DFT (r2SCAN) predicts that Pd₃Zn₄ [R-3] has a total spin moment of 0.00 μB per formula unit.
r2SCAN+U gives AgCu₆Mo₅O₂₄V [P1] (remark: the magnetic order is undecided) a net moment per formula unit of 2.00 μB.
hybrid DFT (HSE06) predicts that CuMn14S14At [I-4] has a net moment of 0.00 μB/formula unit.
r2SCANh predicts that kotoite-type B₂Ni₃O₆ (remark: in its own antiferromagnetic order) has a net moment per formula unit of 0.00 μB.